Simulation summary

Task: estimate the r2SCAN result for Nb3CuC (space group Cmcm, #63).
Answer: copper electric field gradient (V_zz) -4.50 ×10²¹ V/m², copper electric field gradient (EFG) asymmetry parameter 0.69, magnitude of e²qQ/h at the Cu site 23.9 MHz, max. NQR freq. (Cu) 12.9 MHz, carbon electric field gradient (V_zz) -0.27 ×10²¹ V/m² and carbon electric field gradient (EFG) asymmetry parameter 0.13

Q: What does r2SCAN give for CsNa2Y2(BO3)(PO4)2 (space group Cmcm, #63)?
A: The cesium electric field gradient (V_zz) is 5.11 ×10²¹ V/m², the cesium electric field gradient (EFG) asymmetry parameter is 0.36, the magnitude of e²qQ/h at the Cs site is 0.424 MHz, the max. NQR freq. (Cs) is 0.090 MHz, the sodium electric field gradient (V_zz) is 1.92 ×10²¹ V/m² and the sodium electric field gradient (EFG) asymmetry parameter is 0.48.

Q: What does r2SCAN give for YIr (space group Pnma)?
A: The yttrium electric field gradient (V_zz) is -4.11 ×10²¹ V/m² and the yttrium electric field gradient (EFG) asymmetry parameter is 0.32.

Task: estimate the r²SCAN+rVV10 result for KTcCl3 (space group C2/c).
Answer: potassium electric field gradient (V_zz) 1.23 ×10²¹ V/m², potassium electric field gradient (EFG) asymmetry parameter 1, magnitude of e²qQ/h at the K site 1.79 MHz, max. NQR freq. (K) 1.03 MHz, technetium electric field gradient (V_zz) 38.1 ×10²¹ V/m² and technetium electric field gradient (EFG) asymmetry parameter 0.03